| Crystal | Symmetry | Method | Result |
|---|---|---|---|
| CsCo₂As₂ | #139 | r2SCAN | phonon-limited resistivity at 300 K along the most conductive direction (r2SCAN) 15.31 uOhm cm; resistivity ratio of the least conductive to the most conductive direction at the r2SCAN level 10.53; phonon contribution to the resistivity at 77 K (Ziman formula, r2SCAN meta-GGA) 3.31 uOhm cm; temperature coefficient of resistivity (TCR) due to electron-phonon scattering at 300 K, calculated with r2SCAN 0.366 % per K; electron mean free time in the Drude model at 300 K 24.4 fs; unscreened plasma frequency ω_p from the r²SCAN functional 3.02 eV |
| HoVB₄ | #65 | r2SCAN | phonon-limited resistivity at 300 K along the most conductive direction (r2SCAN) 23.23 uOhm cm; resistivity ratio of the least conductive to the most conductive direction at the r2SCAN level 1.40; phonon contribution to the resistivity at 77 K (Ziman formula, r2SCAN meta-GGA) 2.03 uOhm cm; phonon-limited temperature coefficient of resistivity α (300 K) 0.484 % per K; Drude momentum relaxation time at T = 300 K calculated with r²SCAN 34.1 fs; unscreened plasma frequency ω_p from the r²SCAN functional 2.25 eV |
| Sc₂NH₂ | #164 | r2SCAN | phonon-limited resistivity at 300 K along the most conductive direction (r2SCAN) 23.19 uOhm cm; resistivity ratio of the least conductive to the most conductive direction at the r2SCAN level 1.16; phonon contribution to the resistivity at 77 K (Ziman formula, r2SCAN meta-GGA) 1.39 uOhm cm; temperature coefficient of resistivity (TCR) due to electron-phonon scattering at 300 K, calculated with r2SCAN 0.468 % per K; Drude momentum relaxation time at T = 300 K calculated with r²SCAN 12.6 fs; unscreened plasma frequency ω_p from the r²SCAN functional 3.90 eV |